Task: estimate the r²SCAN result for rhombohedral K₃AsO₃S in R3c, no. 161.
Answer: minimum As–O interatomic distance 1.69 Å, minimum As–S interatomic distance 2.20 Å and minimum K–O interatomic distance 2.68 Å

Task: estimate the r2SCAN+rVV10 result for AuCr2Te4 in Fd-3m.
Answer: minimum Au–Te interatomic distance 2.68 Å and minimum Cr–Te interatomic distance 2.72 Å

Task: estimate the r²SCAN result for orthorhombic PuGa in Immm, no. 71.
Answer: first-neighbor distance r(Ga–Ga) 2.64 Å and minimum Pu–Ga interatomic distance 3.14 Å

Q: What does r²SCAN give for trigonal NaLi₂Ba₃H₉ in P-3m1, no. 164?
A: The minimum Li–H interatomic distance is 1.93 Å, the minimum Na–H interatomic distance is 2.15 Å and the minimum Ba–H interatomic distance is 2.84 Å.

Q: What does r²SCAN give for orthorhombic Pd₈PtBi₂ in Immm, no. 71?
A: The minimum Pd–Pt interatomic distance is 2.74 Å, the first-neighbor distance r(Pd–Pd) is 2.75 Å and the minimum Pd–Bi interatomic distance is 2.77 Å.

Task: estimate the r2SCAN+rVV10 result for monoclinic YAt₂Br in C2/m, no. 12.
Answer: minimum Y–Br interatomic distance 2.81 Å and minimum Y–At interatomic distance 3.11 Å

Task: estimate the r²SCAN result for tetragonal ScNi₉Sb₂ in P4/mmm, no. 123.
Answer: first-neighbor distance r(Ni–Ni) 2.57 Å, minimum Ni–Sb interatomic distance 2.57 Å and minimum Sc–Ni interatomic distance 2.61 Å

Task: estimate the r²SCAN result for RbPtNp2S4 in Cmcm.
Answer: minimum Pt–S interatomic distance 2.37 Å, minimum Np–S interatomic distance 2.72 Å and minimum Rb–S interatomic distance 3.22 Å

Task: estimate the r²SCAN result for PdIr5S8 in F-43m.
Answer: minimum Ir–S interatomic distance 2.29 Å and minimum Pd–S interatomic distance 2.34 Å

Q: What does r²SCAN give for tetragonal Hf₄CoCu in P4/mmm, no. 123?
A: The minimum Hf–Co interatomic distance is 2.76 Å and the minimum Hf–Cu interatomic distance is 2.83 Å.

Task: estimate the r2SCAN+rVV10 result for monoclinic KMnPSe₅ in C2/m, no. 12.
Answer: minimum P–Se interatomic distance 2.15 Å, minimum Mn–Se interatomic distance 2.40 Å and minimum K–Se interatomic distance 3.26 Å

Task: estimate the r²SCAN result for tetragonal LaFe₄B₄ in P4₂/n, no. 86.
Answer: first-neighbor distance r(B–B) 1.76 Å, minimum Fe–B interatomic distance 2.02 Å and minimum La–B interatomic distance 2.82 Å

Task: estimate the r²SCAN result for rhombohedral Li₃Ce₃PuS₈ in R-3m, no. 166.
Answer: minimum Pu–S interatomic distance 2.73 Å, minimum Li–S interatomic distance 2.80 Å and minimum Ce–S interatomic distance 2.83 Å

Q: What does r²SCAN give for tetragonal PrRuSi in P4/nmm, no. 129?
A: The minimum Ru–Si interatomic distance is 2.42 Å and the minimum Pr–Ru interatomic distance is 3.09 Å.

Task: estimate the r²SCAN result for tetragonal Ti₃CrCo₂ in P4/mmm, no. 123.
Answer: minimum Ti–Co interatomic distance 2.57 Å and minimum Ti–Cr interatomic distance 2.63 Å

Task: estimate the r2SCAN+rVV10 result for triclinic C₁₄H₁₅NO₄ in P-1, no. 2.
Answer: minimum H–O interatomic distance 0.98 Å, minimum C–H interatomic distance 1.08 Å, minimum C–O interatomic distance 1.22 Å, first-neighbor distance r(C–C) 1.37 Å and minimum C–N interatomic distance 1.39 Å

Q: What does r²SCAN give for trigonal V₄Cr₃Ru₂ in P-3m1, no. 164?
A: The minimum V–Ru interatomic distance is 2.56 Å and the minimum V–Cr interatomic distance is 2.57 Å.

Task: estimate the r²SCAN result for Sc3Se in I-4.
Answer: minimum Sc–Se interatomic distance 2.77 Å

Task: estimate the r²SCAN result for orthorhombic Cs₃NaSi₄ in Cmcm, no. 63.
Answer: first-neighbor distance r(Si–Si) 2.39 Å, minimum Na–Si interatomic distance 2.95 Å, minimum Cs–Si interatomic distance 3.67 Å and first-neighbor distance r(Cs–Cs) 3.79 Å

Q: What does r²SCAN give for Sc3RuRh2Ge3 in Amm2?
A: The minimum Rh–Ge interatomic distance is 2.49 Å, the minimum Ru–Ge interatomic distance is 2.49 Å and the minimum Sc–Ge interatomic distance is 2.75 Å.

Q: What does r2SCAN+U+rVV10 give for monoclinic YCrI₆ in C2, no. 5?
A: The minimum Cr–I interatomic distance is 2.76 Å and the minimum Y–I interatomic distance is 3.00 Å.

Task: estimate the r²SCAN result for orthorhombic La₂NiPtZn₄ in Amm2, no. 38.
Answer: minimum Ni–Zn interatomic distance 2.53 Å, minimum Pt–Zn interatomic distance 2.66 Å, minimum La–Ni interatomic distance 2.68 Å and minimum La–Pt interatomic distance 2.79 Å

Q: What does r²SCAN give for trigonal Sr₃Al₂TiO₈ in P-3m1, no. 164?
A: The minimum Al–O interatomic distance is 1.69 Å, the minimum Ti–O interatomic distance is 1.96 Å and the minimum Sr–O interatomic distance is 2.27 Å.

Q: What does r2SCAN+U give for rhombohedral Bi₂AlCrO₆ in R3, no. 146?
A: The minimum Al–O interatomic distance is 1.88 Å, the minimum Cr–O interatomic distance is 1.97 Å and the minimum Bi–O interatomic distance is 2.30 Å.

Task: estimate the r²SCAN result for rhombohedral CaRuF₆ in R-3, no. 148.
Answer: minimum Ru–F interatomic distance 1.92 Å and minimum Ca–F interatomic distance 2.26 Å

Q: What does r²SCAN give for Ca3Ni2Ga9 in Immm?
A: The minimum Ni–Ga interatomic distance is 2.48 Å, the first-neighbor distance r(Ga–Ga) is 2.55 Å, the minimum Ca–Ni interatomic distance is 3.06 Å and the minimum Ca–Ga interatomic distance is 3.07 Å.

Task: estimate the r²SCAN result for Y3Ti2Al9 in Immm.
Answer: first-neighbor distance r(Al–Al) 2.59 Å, minimum Ti–Al interatomic distance 2.72 Å and minimum Y–Al interatomic distance 3.14 Å

Q: What does r²SCAN give for monoclinic Cu₂Au₂Ga in C2/c, no. 15?
A: The minimum Cu–Ga interatomic distance is 2.54 Å and the minimum Au–Ga interatomic distance is 2.65 Å.

Q: What does r2SCAN+U+rVV10 give for monoclinic K₂Ag₂NiCl₆ in C2/m, no. 12?
A: The minimum Ni–Cl interatomic distance is 2.40 Å, the minimum Ag–Cl interatomic distance is 2.46 Å and the minimum K–Cl interatomic distance is 3.04 Å.

Q: What does r²SCAN give for orthorhombic Ca₂RhIrN₂ in Pmmm, no. 47?
A: The minimum Ir–N interatomic distance is 1.86 Å, the minimum Rh–N interatomic distance is 1.87 Å and the minimum Ca–N interatomic distance is 2.55 Å.

Q: What does r2SCAN+rVV10 give for cubic Rb₂KLuBr₆ in Fm-3m, no. 225?
A: The minimum Lu–Br interatomic distance is 2.71 Å, the minimum K–Br interatomic distance is 3.03 Å and the minimum Rb–Br interatomic distance is 4.06 Å.

Task: estimate the r2SCAN+rVV10 result for rhombohedral Sn₂SeCl₂ in R-3m, no. 166.
Answer: minimum Sn–Cl interatomic distance 2.85 Å and minimum Sn–Se interatomic distance 3.01 Å